Computed values

We ran r²SCAN on SrCuAl (C2/m) and found that its N(E$_F$) is 0.50 per eV per atom.

We ran PBEsol+D3 on BaSrTe2 (R-3m) (+1.5% uniaxial strain along [11-20]) and found that its lowest optical phonon frequency at Γ (imaginary shown as negative) is 83.60 cm^-1.

When Ti$_8$NiPd$_3$ (P4/mmm) is calculated with r²SCAN, the electric field gradient V$_{zz}$ at Ni is -2.48 ×10²¹ V/m², the EFG asymmetry parameter η at the Ni site is 0.00, the size of the Ni NMR quadrupolar coupling C$_Q$ is 9.70 MHz and the highest NQR transition frequency for Ni is 4.85 MHz.

When Va$_{\mathrm{V}}$ in zircon-type ScVO$_4$ is calculated with r2SCAN with HSE06 band edges (remark: further charges may be stable), the ZPL position for electron capture by a center of charge +2 is 2.34 eV.

We ran r²SCAN on Pd$_6$Pt$_2$Al (P4$_2$/mnm) and found that its N(E$_F$) is 1.14 per eV per atom.

We ran r²SCAN on La$_2$YRh$_4$Sn$_3$ (P$\bar{4}$m2) and found that its bare conduction-electron plasma energy E$_p$ is 3.08 eV, its smallest principal value of unscreened ħω_p is 2.34 eV, its ħω of the lowest plasmon is 13.26 eV, its solar absorptance α$_s$ (opaque) is 48 %, its luminous transmittance of a 10 nm thick film is 25 % and its bandwidth of hyperbolic dispersion is 0.00 eV.

We ran r²SCAN on SrMgIrZn$_2$ (P4/mmm) and found that its ρλ along the worst axis is 20.0 ×10⁻¹⁶ Ω m².

When PtAg$_5$Au$_4$ (P4/mmm) is calculated with r²SCAN, the K$_0$ is 136 GPa.

We ran a learned potential on melt-quenched amorphous Si$_{0.55}$Y$_{0.23}$Sr$_{0.22}$O$_x$N$_y$ (N/(N+O) = 0.35) and found that its mass per unit volume is 3.777 g/cc, its atomic density (N) is 71.552 atoms/nm³ and its average cation coordination is 5.223.

We ran r²SCAN on the O 1s core level of Y$_2$MoO$_6$ (C2/c) (reference: IrO2, in space group 136) and found that its electron binding energy with the valence band edge E$_v$ taken as zero is 528.52 eV, its core-level binding energy shift is -1.48 eV, its core-level shift in the initial-state approximation is -2.84 eV and its final-state contribution to the core-level shift is 1.36 eV.

We ran r2SCAN+rVV10 on Ba$_2$LaInSe$_4$ (P2/m) and found that its elastic constant C$_{46}$ is 12.2 GPa.

We ran r2SCAN+rVV10 with HSE06 band edges on orthorhombic Ca$_2$Si(001) deposited on cubic KF(100) and found that its ΔE$_v$ (Ca$_2$Si relative to KF) is 7.64 eV and its ΔE$_c$ (Ca$_2$Si relative to KF) is -0.0791 eV.

We ran r²SCAN on a thin (001)-oriented layer of Nb$_2$Co$_7$ (approx. thickness 12 Å, Ni instead of the outermost Co) (remark: doubtful) and found that its net spin moment is 0.89 μB per atom.

We ran r2SCAN+U+rVV10 on Ni-lizardite (Ni$_3$Si$_2$O$_5$(OH)$_4$) and found that its net spin moment is 0.33 μB per atom.

When TlGeS$_2$ (Pnma) is calculated with r2SCAN+rVV10, the √⟨u_a²⟩ of Tl at 298 K is 0.165 angstrom, the RMS atomic displacement (Tl, b axis, 298 K) is 0.232 angstrom, the 298 K rms displacement ⟨u_c²⟩^(1/2) of thallium atoms is 0.166 angstrom, the √⟨u_a²⟩ of Ge at 298 K is 0.124 angstrom, the RMS atomic displacement (Ge, b axis, 298 K) is 0.114 angstrom and the 298 K rms displacement ⟨u_c²⟩^(1/2) of germanium atoms is 0.126 angstrom.

When Sr$_2$AgF$_8$ (Immm) is calculated with r²SCAN (remark: without LO-TO splitting), the top zone-centre optical mode is 591 cm^-1.

When Co$_3$Ir (Imm2) is calculated with r²SCAN, the formation enthalpy is 0.02 eV per atom.

We ran r²SCAN on olivine-type sodium lutetium germanate and found that its size of the Lu NMR quadrupolar coupling C$_Q$ is 1418 MHz, its highest NQR transition frequency for Lu is 292 MHz, its electric field gradient V$_{zz}$ at Ge is 6.17 ×10²¹ V/m², its EFG asymmetry parameter η at the Ge site is 0.93, its size of the Ge NMR quadrupolar coupling C$_Q$ is 29.3 MHz and its highest NQR transition frequency for Ge is 4.52 MHz.

We ran the RPA on formation and cohesion (on r2SCAN's orbitals) on rock-salt LiCl (Fm-3m) and found that its E$_{coh}$ (RPA) is 3.39 eV per atom and its compound formation energy from RPA total energies is -2.095 eV per atom. Measurements on it find a cohesive energy of 689.66 kJ/mol, or 3.5739 eV per atom (standard enthalpy of atomisation at 298 K) and a formation enthalpy of -408 kJ/mol (298 K).

We ran r²SCAN on Ba$_2$Ag$_5$AmS$_6$ (C2/m) and found that its orbital-resolved DOS at E$_F$ for Ag 4d (eV⁻¹ per Ag atom) is 0.018, its orbital-resolved DOS at E$_F$ for Ba 5d (eV⁻¹ per Ba atom) is 0.016, its orbital-resolved DOS at E$_F$ for Am 6d (eV⁻¹ per Am atom) is 0.005, its orbital-resolved DOS at E$_F$ for Am 5f (eV⁻¹ per Am atom) is 1.44 and its orbital-resolved DOS at E$_F$ for S 3p (eV⁻¹ per S atom) is 0.080.

When KNaCe2S4 (Imma) is calculated with HSE, the theoretical E$_{gap}$ is 2.52 eV.

We ran r²SCAN on KSrPd4 (F-43m) and found that its mean net atomic charge of K from Bader analysis is 0.68 e, its mean net atomic charge of Sr from Bader analysis is 1.38 e and its mean net atomic charge of Pd from Bader analysis is -0.52 e.

When the (001) surface of orthorhombic CaTiO3 (Pnma) is calculated with r²SCAN, the specific surface energy is 1.13 J m-2.

We ran r²SCAN on Y2Ni4AgGe3 (P-4m2) and found that its mean Bader atomic volume of yttrium is 15.2 Å^3, its mean Bader atomic volume of nickel is 14.8 Å^3, its mean Bader atomic volume of silver is 18.1 Å^3 and its mean Bader atomic volume of germanium is 18.2 Å^3.

We ran r2SCAN+rVV10 shifted to the HSE06 gap on C$_{24}$H$_{22}$Mn$_3$N$_{28}$ (C2) and found that its theoretical absorption onset relative to the band gap is 0.05 eV, its threshold energy for direct absorption of 10 per micrometer is 2.30 eV, its direct contribution to the absorption coefficient at 589 nm is 1.6 per μm and its theoretical maximum power conversion efficiency of a 0.5 μm thick solar cell from direct absorption is 15.5 %.

When TaRu$_7$ (P$\bar{6}$m2) is calculated with r²SCAN, the phonon-limited in-plane resistivity ρ$_{ab}$ at 300 K is 12.62 μΩ cm, the c-axis resistivity due to electron-phonon scattering at 300 K is 31.51 μΩ cm, the λ$_{ep}$ is 0.683 and the electronic mean free path at T = 300 K is 5.553 nm.

We ran r²SCAN on Y$_2$Cu$_2$Sn$_3$ (Cmcm) and found that its theoretical E$_{gap}$ is 0.00 eV.

When Co$_2$Pt$_3$ (I4/mmm) is calculated with G0W0 from r2SCAN, the excited-electron lifetime at 2 eV from one-shot GW is 3.2 fs, the single-shot GW inelastic MFP of excited electrons at 2 eV is 3.1 nm, the single-shot GW inelastic MFP of excited electrons at 5 eV is 1.94 nm, the τ$_h$ at 2 eV (G₀W₀) is 3.7 fs and the hot-hole inelastic mean free path λ$_h$ at 2 eV from one-shot GW is 1.1 nm.

When F$_{\mathrm{O}}$ in BaMg$_3$(CO$_3$)$_4$ (R32) (crystallographic site 9e, x/a = 0.87, y/b = 0, z/c = 0.5) is calculated with r2SCAN with HSE06 band edges, the no. of unpaired e⁻ (charge +1) is 0.00, the no. of unpaired e⁻ (charge 0) is 1 and the no. of unpaired e⁻ (charge -1) is 0.00.

When Rb$_2$SnH$_5$F (I4mm) is calculated with r²SCAN, the second-order elastic constant C$_{13}$ is 10.42 GPa, the second-order elastic constant C$_{33}$ is 23.58 GPa, the second-order elastic constant C$_{44}$ is 7.92 GPa, the Hill-averaged Poisson ratio is 0.298, the longitudinal wave velocity of the polycrystalline aggregate is 2.789 km/s and the transverse elastic wave velocity in the polycrystal is 1.497 km/s.

When AgAuCl4 (C2/c) is calculated with r2SCAN+rVV10, the elastic constant C$_{11}$ is 31.9 GPa, the elastic constant C$_{12}$ is 11.0 GPa, the elastic constant C$_{13}$ is 16.2 GPa, the elastic constant C$_{22}$ is 26.7 GPa, the elastic constant C$_{23}$ is 21.2 GPa and the elastic constant C$_{33}$ is 31.0 GPa.

We ran r²SCAN on Mn2CrSe3S (Cm) and found that its average phonon frequency of the Mn atoms is 152 cm^-1, its average phonon frequency of the Cr atoms is 211 cm^-1, its average phonon frequency of the Se atoms is 141 cm^-1 and its average phonon frequency of the S atoms is 236 cm^-1.